First-principles data

orthorhombic EuAgTiO4 (space group Pbcm)
functional: r²SCAN
interband ε2 (3 eV): 1.0
interband ε2 (5 eV): 4.9